Computed values

| Formula | Symmetry | Method | Unit-cell volume [Å³] | Number of formula units Z |
|---|---|---|---|---|
| SSeZn2 | Cm, no. 8 | PBEsol | 331.5 | 4 |